DFT results

r²SCAN predicts that Eu2 P2 Zn1 (No. 36) has an elastic modulus c11 of 121 GPa, an elastic modulus c12 of 37.3 GPa, an elastic modulus c13 of 33.2 GPa, an elastic modulus c22 of 76.8 GPa, an elastic modulus c23 of 43.9 GPa and an elastic modulus c33 of 74.0 GPa. r²SCAN+rVV10 predicts that Ag2 Ba3 S4 (No. 12) has an elastic modulus c44 of 18.2 GPa, an elastic modulus c55 of 30.6 GPa, an elastic modulus c66 of 27.8 GPa, an elastic modulus c15 of -4.9 GPa, an elastic modulus c25 of 5.0 GPa and an elastic modulus c35 of -2.7 GPa. r²SCAN gives Rh2 Sb1 Sn1 (No. 11) an elastic modulus c46 of 0.9 GPa. r²SCAN predicts that Ba2 Ge1 O2 S2 (No. 11) has an elastic modulus c46 of 2.3 GPa. r²SCAN+rVV10 and r²SCAN gives Ag3 Ga3 Se8 Si1 (No. 81) an elastic modulus c16 of 0.4 GPa. r²SCAN+rVV10 predicts that Ba3 La1 S6 Y1 (No. 167) has an elastic modulus c11 of 82.5 GPa, an elastic modulus c12 of 32.6 GPa, an elastic modulus c13 of 27.7 GPa, an elastic modulus c33 of 117 GPa, an elastic modulus c44 of 31.2 GPa and an elastic modulus c14 of 3.8 GPa. r²SCAN gives Ca2 P3 Pt4 (No. 119) (remark: elastically unstable) an elastic modulus c11 of 197 GPa, an elastic modulus c12 of 90.0 GPa, an elastic modulus c13 of 108 GPa, an elastic modulus c33 of 231 GPa, an elastic modulus c44 of 37.6 GPa and an elastic modulus c66 of -1.5 GPa. r²SCAN gives Cr2 Pd1 Pt6 (No. 12) an elastic modulus c44 of 118 GPa, an elastic modulus c55 of 94.2 GPa, an elastic modulus c66 of 111 GPa, an elastic modulus c15 of 1.3 GPa, an elastic modulus c25 of -0.3 GPa and an elastic modulus c35 of 9.3 GPa.